NiPtScY in F-43m
functional: r²SCAN
DOS(EF): 0.61 per eV per atom

GaHfIr2 in I4/mmm
functional: r²SCAN
maximum ρλ over the transport axes: 74.4 ×10⁻¹⁶ Ω m²

BPSe3Te in P1
functional: r2SCAN+rVV10
mean atomic volume: 27.7 Å³/atom

Ba4Ir2O10Zn in Cmc2_1
functional: r²SCAN
hydrostatic pressure coefficient of the energy gap: -0.6 meV/GPa
calculated derivative of the band gap with respect to ln V: 0.06 eV
calculated direct-gap volume deformation potential aV: 0.01 eV
d ln μ/d ln V of the magnetic moment μ: 0.19
bulk modulus B: 91.9 GPa

ordered Sn0.2Ge0.8S0.6Te0.4 in R3m, biaxial ε∥ = +1.6%, (0001) plane
functional: DFT-LDA
remark: doubtful: the gap is so narrow that the bands may be inverted
hole effective mass (harmonic mean over directions): 0.116 m₀

AuSn4(001)/TbPO4(110)
functional: r2SCAN+rVV10
shortest interatomic distance across the interface: 2.41 Å
interface dipole Δ: 0.33 eV

TlHg2TcF6 in P21/m
functional: r2SCAN+rVV10
zz component of the Tl electric-field-gradient tensor in its principal axis system: -19.3 ×10²¹ V/m²
zz component of the Tc electric-field-gradient tensor in its principal axis system: 3.37 ×10²¹ V/m²
magnitude of CQ(Tc): 10.5 MHz
frequency of the uppermost Tc NQR line: 1.75 MHz

double perovskite MnNiO6Tb2, at a temperature of 300 K
functional: r2SCAN+U
upper cut-off frequency enclosing 50% of the integrated spectral thermal conductivity κ(ω) for 100 nm grains: 75 cm⁻¹
upper cut-off frequency enclosing 90% of the integrated spectral thermal conductivity κ(ω) for 100 nm grains: 245 cm⁻¹

Fe2O9Sr3V in P-3m1
functional: r2SCAN+U
DOS(EF): 0.081 per eV per atom

AlP in P4_2/mnm
functional: PET-OMAD-S (machine-learned potential)
κl,avg (300 K): 36.43 W/(m·K)
lattice contribution to the thermal conductivity normal to the c axis at room temperature: 31.78 W/(m·K)
κL along the c axis at room temperature: 45.72 W/(m·K)
isotropic average of the lattice thermal conductivity tensor at room temperature in the absence of isotopic disorder: 36.43 W/(m·K)
experiment: AlP (sphalerite, F-43m): thermal conductivity 92 W/(m K) (300 K)

CNb3Si in Cmcm
functional: r²SCAN
total magnetic moment per atom: 0.00 Bohr magnetons per atom

Ag2Ca3Si in P4/mmm
functional: GGA-PBEsol
lowest Γ-point phonon frequency excluding acoustic modes (imaginary reported as negative): 67.45 cm⁻¹

Ba3CaO9Pt2 in C2/c
functional: r²SCAN
total magnetic moment per atom: 0.13 Bohr magnetons per atom

Fe4K4O20P5 in Cc
functional: r2SCAN+U
mean atomic volume: 13.7 Å³/atom

C2OTi3 in C2/m, (131)-oriented surface, terminated by C2OTi3 over C2OTi3
functional: r²SCAN
azimuthally averaged tensile surface stress: 3.4 N/m

CuNa2RbS2 in I4/mmm
functional: PBEsol+D3(BJ)
remark: doubtful: the cell is unstable against strain in DFT
C11: 41.96 GPa
C12: 14.60 GPa
C13: 26.89 GPa
C33: 59.92 GPa
C44: -12.19 GPa